{"formula": "AgSrP", "sg": "No. 194", "case": "Sr 3d XPS peak, reference: strontium, in space group 225", "xc": "r2SCAN", "core-level binding energy referenced to the VBM [eV]": 133.92, "XPS chemical shift [eV]": -0.28, "ΔBE (initial-state contribution) [eV]": -0.95, "final-state contribution to the core-level shift [eV]": 0.67}
{"formula": "NbLaBa2O6", "sg": "No. 12", "case": "Ba 3d5/2 XPS peak", "xc": "HSE06", "core-level binding energy referenced to the VBM [eV]": 773.41}
{"formula": "Hf3SiO8", "sg": "I-42m", "case": "O 1s core level, reference: IrO2, in space group 136", "xc": "r2SCAN", "core-level binding energy referenced to the VBM [eV]": 528.38, "XPS chemical shift [eV]": -1.62, "ΔBE (initial-state contribution) [eV]": -3.54, "final-state contribution to the core-level shift [eV]": 1.92}
{"formula": "TiZrO4", "sg": "No. 13", "case": "Zr 3d5/2 XPS peak", "xc": "HSE06", "core-level binding energy referenced to the VBM [eV]": 178.15}
{"formula": "MoCa6O8", "sg": "No. 139", "case": "O 1s XPS peak", "xc": "HSE06", "core-level binding energy referenced to the VBM [eV]": 528.46}
{"formula": "InKP2S7", "sg": "No. 5", "case": "In 3d5/2 XPS peak", "xc": "HSE06", "core-level binding energy referenced to the VBM [eV]": 440.90}
{"formula": "In2CuAsTe2", "sg": "No. 119", "case": "Cu 2p XPS peak, reference: copper, in space group 225", "xc": "r2SCAN", "core-level binding energy referenced to the VBM [eV]": 932.55, "XPS chemical shift [eV]": -0.15, "ΔBE (initial-state contribution) [eV]": -1.06, "final-state contribution to the core-level shift [eV]": 0.91}
{"formula": "alpha-B2O3", "sg": "No. 152", "case": "O 1s XPS peak, reference: IrO2, in space group 136", "xc": "r2SCAN", "core-level binding energy referenced to the VBM [eV]": 529.40, "XPS chemical shift [eV]": -0.60, "ΔBE (initial-state contribution) [eV]": -3.89, "final-state contribution to the core-level shift [eV]": 3.30}
{"formula": "monoclinic NbAlO4", "case": "Nb 3d5/2 XPS peak", "xc": "HSE06", "core-level binding energy referenced to the VBM [eV]": 202.88}
{"formula": "antifluorite Li2O", "case": "O 1s XPS peak", "xc": "HSE06", "core-level binding energy referenced to the VBM [eV]": 526.46}
{"formula": "alpha-Ga4GeO8", "case": "Ga 2p XPS peak, reference: gallium, in space group 64", "xc": "r2SCAN", "core-level binding energy referenced to the VBM [eV]": 1115.52, "XPS chemical shift [eV]": -0.88, "ΔBE (initial-state contribution) [eV]": -3.13, "final-state contribution to the core-level shift [eV]": 2.25}